## MgNi₂Ga (space group P6₃/mmc)
PET-OMat-S (machine-learned potential) results
cell volume: 113.3 Å³
number of atoms in the cell: 8

## LiMgB (space group P63/mmc)
r2SCAN results
cell volume (Z = 4): 178.2 Å³

## Sb₂SnSe₅ (space group P1)
HSE06+D3 results
cell volume (8 atoms): 278.1 Å³
volume per atom: 34.76 Å³

## Ca₂NF (space group R3̄m)
PET-OMAD-S (machine-learned potential) results
cell volume (hexagonal axes): 179.8 Å³
number of atoms in the cell: 12
volume per atom: 14.99 Å³

## C₁₃H₁₄CuN₄O₂S (space group P1̄)
r2SCAN+rVV10 results
cell volume: 675.5 Å³
number of atoms in the cell: 70

## Eu3Dy2Si3 (space group Fmm2)
r2SCAN results
cell volume: 1677 Å³
number of formula units Z: 8

## Hf₂AlN (space group Immm)
HSE06 results
cell volume (8 atoms): 126.1 Å³

## Sc₈O₇ (space group P4₃32)
r2SCAN results
cell volume (Z = 4): 708.6 Å³

## CdMnSeTe (space group R3m)
PBEsol results
remark: not the ground state
cell volume (hexagonal axes, Z = 3): 348.0 Å³

## Cu2NiO2 (space group C2/c)
r2SCAN results
cell volume (20 atoms): 247.8 Å³
volume per atom: 12.39 Å³

## BaCaO₂ (space group P4/mmm)
rigid-ion Morse (force field) results
cell volume: 69.88 Å³
number of atoms in the cell: 4
volume per atom: 17.47 Å³

## VSe (space group P6₃/mmc)
r2SCAN results
remark: not the ground state
cell volume (Z = 2): 77.13 Å³

## AgCuZnSiTe4 (space group I-4)
r2SCAN+rVV10 results
cell volume (Z = 2): 444.0 Å³

## MgSiN₂ (space group R3m)
PBE+D3 results
cell volume (hexagonal axes, Z = 3): 130.9 Å³

## Ba₂NbS₂Se₂ (space group I4/mmm)
rMS-RPBEl results
cell volume (14 atoms): 391.7 Å³

## InGa3AsSb3 (space group Cm)
r2SCAN results
cell volume (16 atoms): 461.9 Å³
volume per atom: 28.87 Å³

## inverse weberite MnVF₅·2H₂O
r2SCAN+U results
cell volume: 550.2 Å³
number of atoms in the cell: 52
volume per atom: 10.58 Å³

## W₂MoO₉ (space group P3̄m1)
PET-OMAD-S (machine-learned potential) results
cell volume: 164.8 Å³
number of atoms in the cell: 12
volume per atom: 13.73 Å³

## FeNi₄ (space group C2/m)
EAM (force field) results
cell volume (Z = 2): 106.4 Å³

## wurtzite SiC
r2SCAN results
cell volume: 41.60 Å³
number of formula units Z: 2

## Dy₆MoO₁₂ (space group R3̄)
r2SCAN+rVV10 results
cell volume (hexagonal axes): 759.2 Å³
number of formula units Z: 3

## SrHgIn2Ge (space group I4mm)
PBEsol results
cell volume (Z = 2): 259.6 Å³

## PtSi (space group Cmcm)
r2SCAN results
cell volume (8 atoms): 128.4 Å³
volume per atom: 16.05 Å³

## epsilon-ZrH₂
r2SCAN results
cell volume (Z = 2): 54.96 Å³
volume per atom: 9.160 Å³

## Pm₅SmN₆ (space group C2/m)
r2SCAN results
cell volume (Z = 2): 396.5 Å³

## MgZnW₂O₆ (space group R3)
PET-OMAD-S (machine-learned potential) results
cell volume (hexagonal axes): 316.0 Å³
number of atoms in the cell: 30

## HgPbF₆ (space group R3̄)
HSE06 results
remark: doubtful: it relaxed to a cell whose proportions differ from the given one's by over 8%
cell volume (hexagonal axes): 438.4 Å³
number of atoms in the cell: 24

## RuSi4P4 (space group P1)
PBEsol results
cell volume: 149.1 Å³
number of atoms in the cell: 9
volume per atom: 16.56 Å³

## MgSn₂HgTe₄ (space group P2/m)
PBEsol results
cell volume: 230.4 Å³
number of atoms in the cell: 8

## ScPd2 (space group Immm)
r2SCAN results
cell volume: 99.90 Å³
number of atoms in the cell: 6
volume per atom: 16.65 Å³

## K₂MgCoH₆ (space group P3̄m1)
r2SCAN results
cell volume: 139.0 Å³
number of formula units Z: 1

## TiZrO₄ (space group I4̄m2)
MACE-MPA-0+D3(BJ) (machine-learned potential) results
cell volume (12 atoms): 158.3 Å³